First-principles data

La4CO3 [#65]
functional: r2SCAN
cell volume V (16 atoms): 289.1 Å³
volume per atom: 18.07 Å³

Cd3PbS4 [#8]
functional: PET-OMAD-S (machine-learned potential)
cell volume V: 404.0 Å³
number of formula units Z: 2
volume per atom: 25.25 Å³

V4ZnCdO8 [#216]
functional: LDA
cell volume V: 570.2 Å³
number of formula units Z: 4

Y2SbO2 [I4/mmm]
functional: SevenNet-l3i5 (machine-learned potential)
cell volume V (10 atoms): 201.2 Å³

AlRbAs [#12]
functional: r2SCAN
cell volume V (12 atoms): 333.8 Å³
volume per atom: 27.82 Å³

Ir3Hf5Y2 [#36]
functional: r2SCAN
cell volume V: 859.2 Å³
number of formula units Z: 4

ScSi2TaO8 [#119]
functional: LDA
cell volume V (24 atoms): 244.0 Å³

Zn3K2Se4 [#21]
functional: HSE06
cell volume V: 469.6 Å³
number of formula units Z: 2

Mo2WN [#2]
functional: r2SCAN
cell volume V: 1037 Å³
number of formula units Z: 20

Au4Zn3 [I4/mmm]
functional: PBEsol
cell volume V (14 atoms): 221.3 Å³
volume per atom: 15.81 Å³

CoZn3Te4O12 [#2]
functional: r2SCAN
cell volume V: 243.6 Å³
number of formula units Z: 1

RbTcP2O8 [#12]
functional: r2SCAN
cell volume V (24 atoms): 357.4 Å³

AlZn3Ni4 [#139]
functional: HSE06
cell volume V (16 atoms): 188.7 Å³

CoSc2As [#38]
functional: PBEsol
cell volume V: 134.8 Å³
number of formula units Z: 2

InSc2Y3N6 [#12]
functional: PBEsol
cell volume V (Z = 2): 312.9 Å³

KSbSe2 [#2]
functional: r2SCAN
cell volume V (Z = 4): 504.6 Å³

Ca2MgF6 [I4/mmm]
functional: PBEsol+D3(BJ)
cell volume V (18 atoms): 213.2 Å³

AgSbSe3 [#12]
functional: PET-OMat-S (machine-learned potential)
cell volume V: 563.1 Å³
number of atoms in the cell: 20

MgAg2SiSeTe3 [#8]
functional: r2SCAN
cell volume V: 474.0 Å³
number of atoms in the cell: 16

Cs2CuAuF8 [Immm]
functional: r2SCAN+U
cell volume V: 428.4 Å³
number of atoms in the cell: 24

B2 HgCa
functional: CHGNet 0.3.0 (machine-learned potential)
cell volume V (2 atoms): 55.72 Å³
volume per atom: 27.86 Å³

Pt6Nb2TaW3 [#12]
functional: PBEsol
cell volume V: 370.6 Å³
number of atoms in the cell: 24

VGe [Cmcm]
functional: r2SCAN
cell volume V: 354.5 Å³
number of atoms in the cell: 24

FeBaBr4 [#114]
functional: r2SCAN
cell volume V (12 atoms): 407.9 Å³
volume per atom: 33.99 Å³

Ru3Ta [#221]
functional: r2SCAN
cell volume V (4 atoms): 58.02 Å³

PtPd3Y4 [#123]
functional: r2SCAN
cell volume V: 170.7 Å³
number of atoms in the cell: 8

MoF3 [#167]
functional: r2SCAN+U
cell volume V (hexagonal axes): 340.3 Å³
number of atoms in the cell: 24
volume per atom: 14.18 Å³

Ga2In3BAs6 [#156]
functional: SG4
cell volume V (12 atoms): 285.4 Å³

Sb4S2TeSe3 [#6]
functional: r2SCAN+D3(BJ)
cell volume V: 274.6 Å³
number of atoms in the cell: 10
volume per atom: 27.46 Å³

RuWO4 [#113]
functional: PET-OMat-S (machine-learned potential)
cell volume V (Z = 2): 135.8 Å³
volume per atom: 11.31 Å³

TlSe-type TlInTe2
functional: PBEsol
cell volume V (Z = 4): 471.9 Å³

HgSiN2 [P-6m2]
functional: optB86b-vdW
cell volume V (4 atoms): 59.10 Å³
volume per atom: 14.78 Å³